Simulation summary

Crystal, Symmetry, System, Method, Remark, Result
α-Sn, Fd-3m, -, r2SCAN, -, interband ε2 (3 eV) 19; interband ε2 (5 eV) 6.2
AgZn₅, "Amm2, orthorhombic", -, r2SCAN, -, unscreened plasma energy of free electrons 7.93 eV; least unscreened plasma energy over polarisations 7.77 eV; lowest plasmon 11.90 eV; plasmonic quality −ε1/ε2 at 633 nm 0.35; sunlight absorbed by an opaque piece 24 %; daylight through a 10 nm film 9 %
C₁₃H₉CoN₅O₅, "C2/c, monoclinic", -, r²SCAN+rVV10 shifted to the HSE06 gap, -, refractive index at long wavelengths 1.78; electronic permittivity 3.16; refractive index at 589 nm 1.81; birefringence at long wavelengths 0.389; birefringence at 589 nm 0.419; Abbe number 32
Rb₃Rh₂O₄, "Cmcm, orthorhombic", -, r2SCAN, -, mean Bader basin volume (Rb) 24.9 Å³; mean Bader basin volume (Rh) 18.9 Å³; mean Bader basin volume (O) 14.1 Å³
K5USe5, C2/m, -, r²SCAN+rVV10, -, magnetic moment 0.00 μB per atom
ordered Mg₀.₂Hg₀.₈S, "I4̄m2, tetragonal", "neutral sulfur vacancy (V_S), S-rich growth conditions, 2c site at fractional coordinates (0, 0.5, 0.25)", r²SCAN+rVV10, -, formation energy 1.32 eV
Ca₆ZrO₈, "Fm3̄m, cubic", -, r2SCAN, -, "share of the positive part of the expansion at 300 K that modes with a negative Grüneisen parameter cancel, by r2SCAN 0.00 %; mean linear thermal expansion at 300 K in the full quasi-harmonic approximation by r2SCAN 11.8 10⁻⁶/K"
LaScNi₂, "Amm2, orthorhombic", -, r2SCAN, -, shear modulus 24.7 GPa; Young's modulus 66.6 GPa; Poisson ratio 0.35; density 6.46 g/cm³; hydrostatic bulk modulus 71.2 GPa; universal anisotropy index 0.39
AmTiSiO₅, "Cc, monoclinic", -, r²SCAN+U, -, hole mass (along b) 7.7 m_e; hole mass (along a) 10 m_e
FrTbZnSe₃, "Cmcm, orthorhombic", -, HSE06, 4f levels left out, calculated band gap 2.98 eV
TlCrP₂O₇, "P2₁/c, monoclinic", at 300 kelvin, r²SCAN+U, -, lattice thermal conductivity 1.5 W/(m K); isotopically pure lattice thermal conductivity 1.5 W/(m K); lattice thermal conductivity in 100 nm grains 1.3 W/(m K); lattice thermal diffusivity 0.71 mm²/s; isochoric heat capacity 2.05 MJ/(m³ K); heat capacity weighted anharmonic linewidth percent of frequency 2.7
V₂O₃(SeO₃)₂, "P2₁/c, monoclinic", "silicon incorporated on the vanadium sublattice (Si_V), Wyckoff 4e, x = 0.04, y = 0.17, z = 0.43", HSE06, further charges may be stable, transition level above valence band (+1/-1) 1.40 eV; transition level below conduction band (+1/-1) 1.90 eV
Pd₁₂Sn₃Bi, "P4/mmm, tetragonal", -, r2SCAN, -, field gradient Vzz (Bi) 8.84 ×10²¹ V/m²; field gradient's asymmetry (Bi) 0.00; quadrupole coupling size (Bi) 90.2 MHz; highest NQR line (Bi) 15.0 MHz
Zr4CN3, R-3m, -, "r²SCAN, from the Fermi surface", -, mean plasma frequency 6.79 eV
Sc10Sn3As3, P-62m, -, r2SCAN, -, field gradient Vzz (Sn) 11.0 ×10²¹ V/m²; field gradient's asymmetry (Sn) 0.08; field gradient Vzz (As) 5.49 ×10²¹ V/m²; field gradient's asymmetry (As) 0.06; quadrupole coupling size (As) 41.3 MHz; highest NQR line (As) 20.7 MHz
LuRhF₆, "R3̄, rhombohedral", -, r2SCAN, -, lowest optical phonon at the zone centre (negative if imaginary) 122.8 cm⁻¹
Pt2ZnGa, P4/mmm, -, r2SCAN, -, reflectance (450 nm) 45 %; reflectance (550 nm) 45 %; reflectance (633 nm) 55 %; reflectance (650 nm) 56 %
HfTe4, P4/mcc, "(100) surface, ending in Te over Te and Hf", r²SCAN+rVV10, -, outer atoms move out from slab middle (Te) -0.20 Å
perovskite ErVO₃, -, (121)-oriented surface, r²SCAN+U, -, adsorption energy of H on an anion -0.21 eV
ZnTaN₂, "P6₃mc, hexagonal", -, r2SCAN, -, volume 11.2 Å³ per atom
CuMgSi4O10, P4/ncc, -, r2SCAN, -, magnetisation 0.062 T
Cd₂ZnSe₃, "Imm2, orthorhombic", -, r²SCAN+rVV10, -, "rms displacement at 298 K (Cd, a) 0.140 Å; rms displacement at 298 K (Cd, b) 0.139 Å; rms displacement at 298 K (Cd, c) 0.138 Å; rms displacement at 298 K (Zn, a) 0.130 Å; rms displacement at 298 K (Zn, b) 0.125 Å; rms displacement at 298 K (Zn, c) 0.127 Å"
Ag₂FeSiS₄, "Pc, monoclinic", -, r2SCAN, -, nearest neighbours (Si–S) 2.13 Å; nearest neighbours (Fe–S) 2.31 Å; nearest neighbours (Ag–S) 2.52 Å
orthorhombic CrVO₄, "Cmcm, orthorhombic", "(112)-oriented surface, outermost layer 2 O, subsurface O", r²SCAN+U, -, filled surface states above valence top 0.55 eV; empty surface states below conduction bottom 0.31 eV; tensile surface stress averaged over directions 2.4 N/m
Rh₂O₃(010) (Pbcn) covered by PdSi(011) (Pnma), -, -, r²SCAN+rVV10, this method failed a lab check: work of separation, work of separation 3.21 J/m²
SrCaRh₂N₂, "P4̄m2, tetragonal", -, r2SCAN, "metallic, and in good metals electrons carry most of the heat", bulk over shear modulus 2.12; longitudinal sound speed 5.55 km/s; transverse sound speed 2.99 km/s; mean sound speed 3.33 km/s; Debye temperature 384 K; minimum lattice thermal conductivity 0.96 W/(m K)
Rb₂Cu₂ZrTe₄, "C222, orthorhombic", -, r²SCAN+rVV10 shifted to the HSE06 gap, -, calculated onset above band gap 0.45 eV; onset of direct absorption at 10 per μm 2.57 eV; direct absorption at 589 nm 0.30 per μm; efficiency of an ideal solar cell 0.5 μm thick by direct absorption 14.6 %
Ca₂FeNi₃As₄, "P4̄m2, tetragonal", -, r2SCAN, -, "electrons per atom (filled shells, As 4p) 4.1; band centre from the Fermi level (filled shells, As 4p) -4.04 eV"
Y₂As, "Pnma, orthorhombic", -, r²SCAN+rVV10, -, volume 25.8 Å³ per atom
antifluorite Na₂S, "Fm3̄m, cubic", positive charge carriers (holes), r²SCAN+SOC, -, highest power factor over relaxation time (300 K) 33 ×10¹⁰ W/(m K² s); highest power factor over relaxation time (600 K) 63 ×10¹⁰ W/(m K² s); highest power factor over relaxation time (900 K) 75 ×10¹⁰ W/(m K² s)
Sr₂PdZn₄Ga₃, "P4̄m2, tetragonal", -, r2SCAN, -, mean Bader basin volume (Sr) 19.0 Å³; mean Bader basin volume (Pd) 22.9 Å³; mean Bader basin volume (Zn) 18.4 Å³; mean Bader basin volume (Ga) 21.9 Å³
C₇H₈N₂O₃S, "P1̄, triclinic", -, r²SCAN+rVV10, -, energy above hull 206 meV/atom; cohesive energy 4.81 eV/atom; density 1.69 g/cm³